Computed values

Compound  Space group  Case  Theory  Result
Hg2Th  P6/mmm, no. 191  -  PBEsol  mass per unit volume 14.54 g/cm³; N(E_F) 0.65 per eV per atom
K2Na3N15  C2/m, no. 12  -  r²SCAN+rVV10  mass per unit volume 1.93 g/cm³; decomposition energy ΔE_d (compound minus competing phases) 30 meV/atom; atomisation energy per atom 4.03 eV per atom
ScCuS2  P3m1, no. 156  NSP calculation  r²SCAN+rVV10  mass per unit volume 4.00 g/cm³; atomisation energy per atom 5.13 eV per atom
CrCaAs  P4/nmm, no. 129  -  r2SCAN  mass per unit volume 4.42 g/cm³; decomposition energy ΔE_d (compound minus competing phases) 33 meV/atom; atomisation energy per atom 3.65 eV per atom; N(E_F) 0.08 per eV per atom